First-principles data

Compound & Symmetry & Theory & Result \\
\hline
BaPbHgF6 & P-6, hexagonal & r2SCAN meta-GGA & cell volume (Z = 1) 136.0 Å³ \\
HfZr2O6 & P-3m1, trigonal & DFT (PBEsol) & unit cell volume (9 atoms) 96.68 Å³; volume per atom 10.74 Å³ \\